Computed values

bismuth oxyselenide in Immm, No. 71; r²SCAN; unit cell volume (Z = 2) 226.1 Å³
La2AgHg in Fm-3m, No. 225; HSE; conventional cell volume (Z = 4) 466.3 Å³
ThCu5Sn in Pnma; r2SCAN+rVV10; volume of the conventional unit cell 437.9 Å³; number of formula units Z 4
tin in P-4m2, No. 115; r2SCAN+rVV10; unit-cell volume (7 atoms) 231.7 Å³
TiRu in P4/nmm; PET-MAD-S 1.6 (machine-learned potential); unit cell volume (4 atoms) 59.65 Å³; volume per atom 14.91 Å³
Hf2TaNbC4 in Pmm2, No. 25; vdW-DF3-opt1; unit cell volume 93.10 Å³; number of atoms in the cell 8
TaRh in P21/m, No. 11; HSE; conventional cell volume (Z = 2) 62.90 Å³; volume per atom 15.73 Å³
La3FeSb in P4mm, No. 99; GGA-PBEsol; cell volume (5 atoms) 137.0 Å³; volume per atom 27.40 Å³
CoNi3Sn4 in R3, No. 146; RPBE; volume of the conventional unit cell (hexagonal axes) 406.9 Å³; number of formula units Z 3
BiCoTe in P213; r2SCAN+rVV10; unit cell volume 256.0 Å³; number of atoms in the cell 12; volume per atom 21.33 Å³
CoNi3P8 in R-3, No. 148; r²SCAN; volume of the unit cell (hexagonal axes) 480.6 Å³; number of formula units Z 3
3R-niobium disulfide; r2SCAN+D3(BJ); unit cell volume (hexagonal axes) 174.9 Å³; number of formula units Z 3
Co2TiIn in P4/mmm, No. 123; r²SCAN; volume of the conventional unit cell 57.00 Å³; number of atoms in the cell 4
SrFeO3 in R3m; r2SCAN+U; unit cell volume (hexagonal axes, 60 atoms) 727.2 Å³
InBN2 in P-4m2, No. 115; GGA-PBEsol; unit cell volume 39.64 Å³; number of atoms in the cell 4; volume per atom 9.911 Å³
zinc metagermanate in R32, No. 155; GGA-PBE; volume of the conventional unit cell (hexagonal axes, Z = 6) 307.4 Å³